First-principles data

DFT-LDA run on Au₂CoCuIn₂ [No. 156] finished: average DOS within approximately ±0.2 eV of the Fermi level = 0.619 states/eV per atom, maximum site-projected spin moment = 0.002 μB
r2SCAN+rVV10 with HSE06 band edges run on BaSnO₃(110)/cubic CdS(110) finished: barrier height for holes going from BaSnO₃ to CdS = -1.46 eV, barrier height for electrons going from CdS to BaSnO₃ = -0.988 eV
r2SCAN+rVV10 run on Ba₆BrI₃P₂ [No. 12] finished: principal component of the electric field gradient at the phosphorus site = 0.54 ×10²¹ V/m², asymmetry parameter of the electric field gradient at P = 0.04, principal component of the electric field gradient at the bromine site = 0.85 ×10²¹ V/m², asymmetry parameter of the electric field gradient at Br = 0.10, absolute value of eQV_zz/h at the bromine nucleus = 6.35 MHz, highest ν_NQR(Br) = 3.18 MHz
r2SCAN+U run on FeMgO₄Sc [No. 74] finished: shear modulus G = 82.1 GPa, Young modulus = 213 GPa, Poisson's ratio σ = 0.30, density = 4.03 g/cm³, hydrostatic bulk modulus = 173 GPa, universal anisotropy index A^U = 0.20
r2SCAN meta-GGA run on KPtAtO6 [P312] finished: average Bader volume of K = 20.8 Å³, average Bader volume of Pt = 12.2 Å³, average Bader volume of At = 12.8 Å³, average Bader volume of O = 16.0 Å³
r2SCAN+rVV10 run on Ba₃P₄ [No. 43] finished: shear modulus G = 21 GPa, Young modulus = 54 GPa
r2SCAN+rVV10 run on Y5RuBi2 [Pnma], 99Ru Mössbauer spectrum finished: chemical isomer shift of Ru relative to ruthenium metal = 0.33 mm/s, Ru quadrupole interaction eQV_zz = 0.38 mm/s, principal component of the electric field gradient at the ruthenium site = 4.86 ×10²¹ V/m², asymmetry parameter of the electric field gradient at Ru = 0.75
r2SCAN meta-GGA run on Na₂O₈P₂Th [No. 15] finished: per-atom electron population of the occupied O(2p) states = 5.0, occupied O 2p band center relative to the valence band maximum = -2.41 eV
r2SCAN meta-GGA run on FeNb₆W₅ [No. 71] finished: cell volume per atom = 17 A^3/atom
r2SCAN+rVV10 run on SiO₂(101) [P4₁2₁2]/WC(112̄0) (remark: an idealized interface; this method failed its lab check) finished: clamped-ion interfacial 1/C = 0.1 m²/F, extra SiO₂-equivalent thickness with electronic screening only = 0.0 Å
r2SCAN+rVV10 run on AlITe [No. 12] finished: cell volume per atom = 36 A^3/atom
DFT (PBEsol) run on Cd₃MgS₃Se [No. 156] finished: softest optical mode frequency at q = 0 (negative if unstable) = 29.71 cm-1, lattice contribution to the thermal conductivity normal to the c axis at room temperature = 7.973 W m⁻¹ K⁻¹
r2SCAN+rVV10 run on CaSe₄SrY₂ [No. 10] finished: absolute value of eQV_zz/h at the calcium nucleus = 0.254 MHz, highest ν_NQR(Ca) = 0.051 MHz
r2SCAN meta-GGA run on Al₂Ba₃Ge₄ [No. 12] finished: unscreened free-carrier plasma energy ħω_p = 2.11 eV, minimum unscreened plasma energy over polarizations = 1.49 eV, lowest plasmon energy = 11.55 eV, solar absorptivity of the opaque material = 58 %, T_vis of a 10 nm film = 30 %, bandwidth of hyperbolic dispersion = 0.00 eV
r2SCAN with HSE06 band edges run on HfGe₂ contact on GaN(0001̄) (remark: this method failed its lab check) finished: Schottky barrier height for electrons = 0.85 eV, Schottky barrier height for holes = 2.31 eV
DFT (PBEsol) run on IrRbS₂ [No. 160] finished: conduction-band effective mass = 0.42 m₀
r2SCAN meta-GGA run on HgO₂Sr [No. 166] finished: upper limit of the phonon spectrum = 722 cm-1, maximum ωLO(Γ) = 721 cm-1, average phonon frequency ⟨ω⟩ = 248 cm-1, equivalent Debye temperature for the first phonon frequency moment = 475 K, largest gap in the phonon spectrum = 249 cm-1, ZPVE = 46.1 meV/atom
r2SCAN meta-GGA run on ordered Hf₀.₂Zr₀.₈Co [No. 123] finished: volume-normalized absorption cross section of a small nanosphere in water (400–700 nm) = 11 μm²/μm³, volume-normalized absorption cross section of a small nanosphere in water (700–1350 nm) = 7.6 μm²/μm³
HSE06 hybrid DFT run on Pb3ZrTi2O9 [Cm], Ti vacancy, site 2a at 0.65 0 0.17 (remark: further charges may be stable) finished: (+/0) level relative to the valence band maximum = 0.38 eV, (+/0) level's depth below the conduction band minimum = 3.01 eV, (0/4-) level relative to the valence band maximum = 0.61 eV, (0/4-) level's depth below the conduction band minimum = 2.77 eV
r2SCAN+rVV10 run on lithium chloride monoammoniate [No. 36] finished: energy above the convex hull = 0.0 meV/atom, cohesive energy per atom = 3.43 eV atom⁻¹, density = 1.44 g/cm³
r2SCAN meta-GGA run on GeHU [No. 63] finished: calculated band gap with SOC = 0.00 eV
r2SCAN meta-GGA run on hafnium [No. 191] finished: electrical resistivity at 300 K = 36 μΩ·cm; vs expt.: Hf (hcp, P63/mmc): resistivity 35.1 μΩ cm (298 K)
r2SCAN meta-GGA run on Cu₃La₂Sn₆ [No. 63], 119Sn Mössbauer spectroscopy finished: site-averaged isomer shift δIS (CaSnO₃ or SnO₂ reference) = 2.02 mm/s
r2SCAN+rVV10 run on CdC6O4Cl2·3H2O [C2/c] finished: formation enthalpy = -0.8 eV atom⁻¹